Calculated properties

Crystal  Functional  Remark  Vibrational entropy S$_{vib}$ at 300 K [k_B per atom]  ZPVE [meV atom⁻¹]
amorphous iron-zirconium-boron alloy (78 at.% Fe, 10 at.% Zr and 12 at.% B)  r2SCAN  a learned potential made the glass  3.36  42.0
a-Si$_{34.1}$Zr$_{2.2}$O$_{45.9}$N$_{17.8}$  r²SCAN+rVV10  a learned potential made the glass  1.54  105
a-Si$_{33.5}$Zr$_{4.6}$O$_{33.4}$N$_{28.5}$  r²SCAN+rVV10  a learned potential made the glass  1.49  104
amorphous cobalt-zirconium-phosphorus alloy (75 at.% Co, 20 at.% Zr and 5 at.% P)  r2SCAN  a learned potential made the glass; some cells are partly ordered  3.81  33.7
a-La-Zr-Ge-O (cation ratio La:Zr:Ge = 53:40:7)  r²SCAN+rVV10  a learned potential made the glass  2.73  58.9
amorphous Fe73Ni14P13  r2SCAN  a learned potential made the glass  3.50  38.4
amorphous Co83Nb12Ta5  r2SCAN  a learned potential made the glass; some cells are partly ordered  3.75  34.6
a-ITO (In:Sn = 77:23)  r²SCAN+rVV10  a learned potential made the glass  2.63  62.1
amorphous arsenic-antimony-selenium (14 at.% As, 36 at.% Sb and 50 at.% Se)  r²SCAN+rVV10  a learned potential made the glass  5.34  22.5
amorphous iron-cobalt-nickel-zirconium alloy (30 at.% Fe, 28 at.% Co, 22 at.% Ni and 20 at.% Zr)  r2SCAN  a learned potential made the glass  3.84  33.1
a-Hf-Nb-Ti-La-O (cation ratio Hf:Nb:Ti:La = 30:27:23:20)  r²SCAN+rVV10  a learned potential made the glass  2.43  68.2
a-Si$_{0.877}$N$_{0.123}$:H (27 at.% H, 2.093 g/cm3)  r²SCAN+rVV10  a learned potential made the glass  1.86  109
amorphous molybdenum-nickel-cobalt alloy (55 at.% Mo, 34 at.% Ni and 11 at.% Co)  r2SCAN  a learned potential made the glass; some cells are partly ordered  3.88  32.9
a-Al-Li-Sr-O (cation ratio Al:Li:Sr = 61:20:19)  r²SCAN+rVV10  a learned potential made the glass  1.98  81.4
amorphous tin-silicon-tellurium (15 at.% Sn, 46 at.% Si and 39 at.% Te)  r²SCAN+rVV10  a learned potential made the glass  4.41  35.9
amorphous gallium-germanium-antimony-selenium (13 at.% Ga, 25 at.% Ge, 32 at.% Sb and 30 at.% Se)  r²SCAN+rVV10  a learned potential made the glass  4.94  25.0
a-Al-B-Si-O (cation ratio Al:B:Si = 54:26:20)  r²SCAN+rVV10  a learned potential made the glass  1.61  104
a-HZO (Zr:Hf = 85:15)  r²SCAN+rVV10  a learned potential made the glass  2.26  68.2
a-Ta-Si-Hf-O (cation ratio Ta:Si:Hf = 51:35:14)  r²SCAN+rVV10  a learned potential made the glass; the cells have voids  2.23  82.0
a-Si-Sr-La-O (cation ratio Si:Sr:La = 71:19:10)  r²SCAN+rVV10  a learned potential made the glass  2.07  91.3
amorphous iron-niobium-boron alloy (57 at.% Fe, 18 at.% Nb and 25 at.% B)  r2SCAN  a learned potential made the glass  2.97  50.4
amorphous Hf51Zr40Sr9 oxide  r²SCAN+rVV10  a learned potential made the glass  2.44  66.3
amorphous nickel-iron-boron alloy (46 at.% Ni, 38 at.% Fe and 16 at.% B)  r2SCAN  a learned potential made the glass; some cells are partly ordered  3.21  45.2
a-Si$_{0.562}$N$_{0.438}$:H (11 at.% H, 2.552 g/cm3)  r²SCAN+rVV10  a learned potential made the glass  1.40  112